| Compound | Symmetry | Theory | Result |
|---|---|---|---|
| K2AtBr5 | P-1 | r²SCAN+rVV10 | electron density-of-states effective mass 6.0 mₑ; conduction band effective density of states N_c at room temperature 3.7e+20 cm^-3; energy separation between the two lowest conduction bands 0.56 eV; effective mass of a hole (m*_h) 1.2 mₑ; density of states effective mass of holes 5.8 mₑ; effective valence band density of states (300 K) 3.5e+20 cm^-3 |
| C13H13F3O2 | P-1 | r²SCAN+rVV10 | electron density-of-states effective mass 16 mₑ; conduction band effective density of states N_c at room temperature 1.6e+21 cm^-3; energy separation between the two lowest conduction bands 0.00 eV; effective mass of a hole (m*_h) 13 mₑ; density of states effective mass of holes 9.6 mₑ; effective valence band density of states (300 K) 7.5e+20 cm^-3 |
| SrGa2Se4 | Cccm | r²SCAN+rVV10 | electron density-of-states effective mass 0.36 mₑ; conduction band effective density of states N_c at room temperature 5.5e+18 cm^-3; energy separation between the two lowest conduction bands 0.97 eV; effective mass of a hole (m*_h) 0.79 mₑ; density of states effective mass of holes 1.9 mₑ; effective valence band density of states (300 K) 6.5e+19 cm^-3 |
| K2CaMgBr6 | P21/c | r²SCAN+rVV10 | electron density-of-states effective mass 0.34 mₑ; conduction band effective density of states N_c at room temperature 5.1e+18 cm^-3; energy separation between the two lowest conduction bands 0.29 eV; effective mass of a hole (m*_h) 8.3 mₑ; density of states effective mass of holes 16 mₑ; effective valence band density of states (300 K) 1.6e+21 cm^-3 |
| ScThI6 | P-31m | r²SCAN+rVV10 | electron density-of-states effective mass 3.5 mₑ; conduction band effective density of states N_c at room temperature 1.6e+20 cm^-3; separation between the lowest conduction band and the next one of the same spin 0.34 eV; effective mass of a hole (m*_h) 4.5 mₑ; density of states effective mass of holes 7.1 mₑ; effective valence band density of states (300 K) 4.7e+20 cm^-3 |
| Cu3InTiS4 | P21/m | DFT-r2SCAN | electron density-of-states effective mass 3.0 mₑ; conduction band effective density of states N_c at room temperature 1.3e+20 cm^-3; energy separation between the two lowest conduction bands 0.01 eV; effective mass of a hole (m*_h) 1.3 mₑ; density of states effective mass of holes 2.5 mₑ; effective valence band density of states (300 K) 9.8e+19 cm^-3 |
| Sr4AsBr5 | C2/m | r²SCAN+rVV10 | electron density-of-states effective mass 0.89 mₑ; conduction band effective density of states N_c at room temperature 2.1e+19 cm^-3; energy separation between the two lowest conduction bands 0.36 eV; effective mass of a hole (m*_h) 1.1 mₑ; density of states effective mass of holes 2.2 mₑ; effective valence band density of states (300 K) 8.1e+19 cm^-3 |
| Tl3ErTm2Te6 | C2/m | r²SCAN+rVV10 | electron density-of-states effective mass 2.7 mₑ; conduction band effective density of states N_c at room temperature 1.1e+20 cm^-3; energy separation between the two lowest conduction bands 0.16 eV; effective mass of a hole (m*_h) 0.22 mₑ; density of states effective mass of holes 0.22 mₑ; effective valence band density of states (300 K) 2.6e+18 cm^-3 |
| KSm(SO4)2 | P-1 | DFT-r2SCAN | electron density-of-states effective mass 5.6 mₑ; conduction band effective density of states N_c at room temperature 3.3e+20 cm^-3; energy separation between the two lowest conduction bands 0.11 eV; effective mass of a hole (m*_h) 9.2 mₑ; density of states effective mass of holes 13 mₑ; effective valence band density of states (300 K) 1.1e+21 cm^-3 |
| MgCoMn3O8 | R-3m | r²SCAN+U | electron density-of-states effective mass 2.8 mₑ; conduction band effective density of states N_c at room temperature 1.2e+20 cm^-3; separation between the lowest conduction band and the next one of the same spin 0.05 eV; energy distance to the bottom of the conduction band of opposite spin 0.48 eV; effective mass of a hole (m*_h) 3.9 mₑ; density of states effective mass of holes 7.4 mₑ |
| PmZn3P3 | P63/mmc | DFT-r2SCAN | electron density-of-states effective mass 1.2 mₑ; conduction band effective density of states N_c at room temperature 3.4e+19 cm^-3; energy separation between the two lowest conduction bands 0.00 eV; effective mass of a hole (m*_h) 0.43 mₑ; density of states effective mass of holes 0.71 mₑ; effective valence band density of states (300 K) 1.5e+19 cm^-3 |
| scheelite-type AgTcO4 | - | DFT-r2SCAN | electron density-of-states effective mass 2.1 mₑ; conduction band effective density of states N_c at room temperature 7.7e+19 cm^-3; energy separation between the two lowest conduction bands 0.24 eV; effective mass of a hole (m*_h) 3.0 mₑ; density of states effective mass of holes 10 mₑ; effective valence band density of states (300 K) 8.3e+20 cm^-3 |
| Fr4US5 | I4 | r²SCAN+rVV10 | electron density-of-states effective mass 28 mₑ; conduction band effective density of states N_c at room temperature 3.8e+21 cm^-3; energy separation between the two lowest conduction bands 0.14 eV; effective mass of a hole (m*_h) 8.8 mₑ; density of states effective mass of holes 8.0 mₑ; effective valence band density of states (300 K) 5.7e+20 cm^-3 |
| C3H10ClNO3 | P212121 | r²SCAN+rVV10 | electron density-of-states effective mass 5.9 mₑ; conduction band effective density of states N_c at room temperature 3.6e+20 cm^-3; energy separation between the two lowest conduction bands 0.00 eV; effective mass of a hole (m*_h) 9.5 mₑ; density of states effective mass of holes 11 mₑ; effective valence band density of states (300 K) 8.8e+20 cm^-3 |
| KCe2PaO6(O2) | P2/m | DFT-r2SCAN | electron density-of-states effective mass 18 mₑ; conduction band effective density of states N_c at room temperature 1.9e+21 cm^-3; energy separation between the two lowest conduction bands 0.00 eV; effective mass of a hole (m*_h) 9.4 mₑ; density of states effective mass of holes 7.2 mₑ; effective valence band density of states (300 K) 4.8e+20 cm^-3 |
| CsBeCrS3 | Cmcm | DFT-r2SCAN | electron density-of-states effective mass 4.0 mₑ; conduction band effective density of states N_c at room temperature 2e+20 cm^-3; separation between the lowest conduction band and the next one of the same spin 0.54 eV; effective mass of a hole (m*_h) 1.8 mₑ; density of states effective mass of holes 4.7 mₑ; effective valence band density of states (300 K) 2.6e+20 cm^-3 |
| AgMnIrCl6 | P-31c | r²SCAN+U | electron density-of-states effective mass 6.6 mₑ; conduction band effective density of states N_c at room temperature 4.2e+20 cm^-3; separation between the lowest conduction band and the next one of the same spin 0.03 eV; effective mass of a hole (m*_h) 4.3 mₑ; density of states effective mass of holes 12 mₑ; effective valence band density of states (300 K) 1e+21 cm^-3 |
| Ba3Sr(C2O4)4 | P1 | DFT-r2SCAN | electron density-of-states effective mass 8.8 mₑ; conduction band effective density of states N_c at room temperature 6.6e+20 cm^-3; energy separation between the two lowest conduction bands 0.00 eV; effective mass of a hole (m*_h) 7.9 mₑ; density of states effective mass of holes 10 mₑ; effective valence band density of states (300 K) 8.1e+20 cm^-3 |
| C4H4N4O2 | Pccn | r²SCAN+rVV10 | electron density-of-states effective mass 7.7 mₑ; conduction band effective density of states N_c at room temperature 5.4e+20 cm^-3; energy separation between the two lowest conduction bands 0.00 eV; effective mass of a hole (m*_h) 6.7 mₑ; density of states effective mass of holes 7.2 mₑ; effective valence band density of states (300 K) 4.9e+20 cm^-3 |
| Sr3Ga3Ge2TaO14 | P321 | DFT-r2SCAN | electron density-of-states effective mass 0.47 mₑ; conduction band effective density of states N_c at room temperature 8.1e+18 cm^-3; energy separation between the two lowest conduction bands 0.87 eV; effective mass of a hole (m*_h) 5.0 mₑ; density of states effective mass of holes 10 mₑ; effective valence band density of states (300 K) 8.1e+20 cm^-3 |
| K3TaTe2S2 | Fmm2 | r²SCAN+rVV10 | electron density-of-states effective mass 1.3 mₑ; conduction band effective density of states N_c at room temperature 3.9e+19 cm^-3; energy separation between the two lowest conduction bands 0.18 eV; effective mass of a hole (m*_h) 0.87 mₑ; density of states effective mass of holes 1.2 mₑ; effective valence band density of states (300 K) 3.3e+19 cm^-3 |
| Bi4CoFe3O12 | P1 | r²SCAN+U | electron density-of-states effective mass 6.1 mₑ; conduction band effective density of states N_c at room temperature 3.7e+20 cm^-3; separation between the lowest conduction band and the next one of the same spin 0.04 eV; energy distance to the bottom of the conduction band of opposite spin 0.93 eV; effective mass of a hole (m*_h) 2.9 mₑ; density of states effective mass of holes 4.5 mₑ |
| RbLaSe4 | P4/nbm | r²SCAN+rVV10 | electron density-of-states effective mass 2.3 mₑ; conduction band effective density of states N_c at room temperature 8.5e+19 cm^-3; energy separation between the two lowest conduction bands 0.24 eV; effective mass of a hole (m*_h) 0.61 mₑ; density of states effective mass of holes 1.3 mₑ; effective valence band density of states (300 K) 3.6e+19 cm^-3 |
| Rb2NaZn2H5C4O14 | P21/c | r²SCAN+rVV10 | electron density-of-states effective mass 0.65 mₑ; conduction band effective density of states N_c at room temperature 1.3e+19 cm^-3; energy separation between the two lowest conduction bands 0.56 eV; effective mass of a hole (m*_h) 13 mₑ; density of states effective mass of holes 12 mₑ; effective valence band density of states (300 K) 1.1e+21 cm^-3 |
| Cs3K3CoF8 | C2/m | r²SCAN+U | electron density-of-states effective mass 0.48 mₑ; conduction band effective density of states N_c at room temperature 8.2e+18 cm^-3; separation between the lowest conduction band and the next one of the same spin 0.63 eV; energy distance to the bottom of the conduction band of opposite spin 0.04 eV; density of states effective mass of holes 15 mₑ; effective valence band density of states (300 K) 1.4e+21 cm^-3 |
| NaPtUS3 | Cmcm | DFT-r2SCAN | electron density-of-states effective mass 6.8 mₑ; conduction band effective density of states N_c at room temperature 4.5e+20 cm^-3; separation between the lowest conduction band and the next one of the same spin 0.00 eV; effective mass of a hole (m*_h) 3.3 mₑ; density of states effective mass of holes 11 mₑ; effective valence band density of states (300 K) 8.8e+20 cm^-3 |
| KBe2B3O7 | C2/c | DFT-r2SCAN | electron density-of-states effective mass 0.58 mₑ; conduction band effective density of states N_c at room temperature 1.1e+19 cm^-3; energy separation between the two lowest conduction bands 0.95 eV; effective mass of a hole (m*_h) 4.1 mₑ; density of states effective mass of holes 6.9 mₑ; effective valence band density of states (300 K) 4.6e+20 cm^-3 |
| CsLaGeI6 | P312 | r²SCAN+rVV10 | electron density-of-states effective mass 2.5 mₑ; conduction band effective density of states N_c at room temperature 9.8e+19 cm^-3; energy separation between the two lowest conduction bands 0.09 eV; effective mass of a hole (m*_h) 5.4 mₑ; density of states effective mass of holes 5.7 mₑ; effective valence band density of states (300 K) 3.4e+20 cm^-3 |
| MgTeO4 | P2/c | DFT-r2SCAN | electron density-of-states effective mass 0.39 mₑ; conduction band effective density of states N_c at room temperature 6.2e+18 cm^-3; energy separation between the two lowest conduction bands 2.24 eV; effective mass of a hole (m*_h) 4.3 mₑ; density of states effective mass of holes 5.8 mₑ; effective valence band density of states (300 K) 3.5e+20 cm^-3 |
| pinchite (Hg5O4Cl2) | - | DFT-r2SCAN | electron density-of-states effective mass 0.27 mₑ; conduction band effective density of states N_c at room temperature 3.6e+18 cm^-3; energy separation between the two lowest conduction bands 2.15 eV; effective mass of a hole (m*_h) 1.5 mₑ; density of states effective mass of holes 4.3 mₑ; effective valence band density of states (300 K) 2.2e+20 cm^-3 |
| Ag2PbMgCl6 | R3 | r²SCAN+rVV10 | electron density-of-states effective mass 2.2 mₑ; conduction band effective density of states N_c at room temperature 8e+19 cm^-3; energy separation between the two lowest conduction bands 0.40 eV; effective mass of a hole (m*_h) 2.3 mₑ; density of states effective mass of holes 7.5 mₑ; effective valence band density of states (300 K) 5.2e+20 cm^-3 |
| Cs2TiI4Cl2 | C2/m | r²SCAN+rVV10 | electron density-of-states effective mass 5.6 mₑ; conduction band effective density of states N_c at room temperature 3.3e+20 cm^-3; energy separation between the two lowest conduction bands 0.13 eV; effective mass of a hole (m*_h) 1.5 mₑ; density of states effective mass of holes 4.3 mₑ; effective valence band density of states (300 K) 2.2e+20 cm^-3 |